Q: What does rev-vdW-DF2 give for PtNbHfS6 in P3m1?
A: The volume of the conventional unit cell (9 atoms) is 179.8 Å³ and the volume per atom is 19.98 Å³.

Task: estimate the PET-OMAD-S (machine-learned potential) result for GaPd2Y in Pnma.
Answer: volume of the conventional unit cell 283.9 Å³ and number of atoms in the cell 16

Task: estimate the GGA-PBE result for SnPbCsBr5 in Fmmm.
Answer: volume of the conventional unit cell (Z = 8) 2381 Å³

Task: estimate the GGA-PBEsol result for W2TaN3 in P-3m1.
Answer: volume of the conventional unit cell (6 atoms) 61.00 Å³ and volume per atom 10.17 Å³

Q: What does r²SCAN+rVV10 give for Sc4ZrSb5 in Immm?
A: The volume of the conventional unit cell is 499.4 Å³ and the number of formula units Z is 2.

Task: estimate the r²SCAN result for PtMg6O8 in Cmmm.
Answer: volume of the conventional unit cell (30 atoms) 303.6 Å³ and volume per atom 10.12 Å³

Task: estimate the r²SCAN result for CrPN3 in Amm2.
Answer: volume of the conventional unit cell (10 atoms) 119.7 Å³ and volume per atom 11.97 Å³

Q: What does r²SCAN give for Si2AsP in Amm2?
A: The volume of the conventional unit cell is 413.7 Å³ and the number of formula units Z is 6.